Calculated properties

hybrid DFT (HSE06) run on TiS2 (R-3m, no. 166), H interstitial (H_{i}) finished: charge-state transition level (+1/0) referenced to the VBM = 0.66 eV, charge-state transition level (+1/0) under the CBM = 0.00 eV
hybrid DFT (HSE06) run on RbGaCr2O8 (C2/m), interstitial O (remark: further charges may be stable) finished: charge-state transition level (+1/0) referenced to the VBM = 1.91 eV, charge-state transition level (+1/0) under the CBM = 1.85 eV, charge-state transition level (0/−1) referenced to the VBM = 3.50 eV, charge-state transition level (0/−1) under the CBM = 0.26 eV
r2SCAN with HSE06 band edges run on Mg3HgS4 (P-43m, no. 215), Cr substituting for Mg (Cr_{Mg}) (remark: further charges may be stable) finished: charge-state transition level (+2/+1) referenced to the VBM = 0.77 eV, charge-state transition level (+2/+1) under the CBM = 2.21 eV, charge-state transition level (+1/0) referenced to the VBM = 1.61 eV, charge-state transition level (+1/0) under the CBM = 1.37 eV
r2SCAN+rVV10 with HSE06 band edges run on ZnAs2O4 (P21/c, no. 14), Li substituting for Zn (Li_{Zn}) (remark: further charges may be stable) finished: charge-state transition level (0/−1) referenced to the VBM = 1.20 eV, charge-state transition level (0/−1) under the CBM = 3.64 eV